At the r2SCAN+rVV10 with HSE06 band edges level, monolayer HfS2 on Ti3C2Cl2 (remark: this method failed a lab check: a barrier's change between two contacts, against spectra) shows an electron barrier of 0.252 eV and a hole barrier of 1.801 eV.

At the HSE06 hybrid DFT level, Ru at the Al position in glassy Al2HfO5 (remark: this method missed its lab check; a learned potential made the glass) shows a standard deviation over sites of the vertical level above valence band (charge -1 to 0) of 0.35 eV.

At the HSE06 with spin–orbit coupling level, CB electrons in CdSbS2Br (C2/m, no. 12) shows a Seebeck coefficient at 900 K (doping 1e+18 per cm³) of -640 μV/K, a Seebeck coefficient at 900 K (doping 1e+19 per cm³) of -442 μV/K, a Seebeck coefficient at 900 K (doping 1e+20 per cm³) of -245 μV/K and a Seebeck coefficient at 900 K (doping 1e+21 per cm³) of -48 μV/K.

According to r2SCAN+rVV10 with HSE06 band edges, I-4 ZnAl2Se4(001) on Pmc21 AlInN2(100) [wurtzite (11-20)], fit 2 has a valence offset (film less substrate) of -0.337 eV and a conduction offset (film less substrate) of 0.376 eV.

According to r2SCAN meta-GGA, Mo12P7 (P-6, no. 174) has an interband ε2 (3 eV) of 19 and an interband ε2 (5 eV) of 12.

At the GGA-PBEsol level, BeCdSi2P4 (I-4, no. 82) shows an elastic Debye temperature of 491.9 K.

At the r2SCAN meta-GGA level, YNi2Zn10 (Cmcm) shows an electrons per atom (filled shells, Y 4d) of 2.9, a band centre from the Fermi level (filled shells, Y 4d) of -2.31 eV, an electrons per atom (filled shells, Ni 3d) of 9.1, a band centre from the Fermi level (filled shells, Ni 3d) of -1.80 eV, an electrons per atom (filled shells, Zn 3d) of 10 and a band centre from the Fermi level (filled shells, Zn 3d) of -7.60 eV.

According to GGA-PBEsol, Pb7Ge9 (P3m1) has a volume of 30.2 Å³/atom.

At the r2SCAN meta-GGA level, MnFe2Co3 (P4/mmm, no. 123) shows a permittivity at 633 nm (ε1) of 2.1 and a permittivity at 633 nm (ε2) of 23.

According to r2SCAN meta-GGA, Sr6Pd2Zn (P-31m, no. 162) has an interband ε2 (0.5 eV) of 65, an interband ε2 (0.75 eV) of 44, an interband ε2 (1 eV) of 31, an interband ε2 (1.25 eV) of 19, an interband ε2 (1.5 eV) of 17 and an interband ε2 (2 eV) of 7.2.

At the r2SCAN meta-GGA level, Sn at the In position in TiVInC (P-3m1, no. 164) (site fraction 1/8) shows a density of states within about 0.4 eV of the Fermi level of 0.527 states/eV per atom.

At the GGA-PBEsol level, Zr2Ir3Ni3 (Pmmm, no. 47) shows a density of states within about 0.4 eV of the Fermi level of 0.801 states/eV per atom.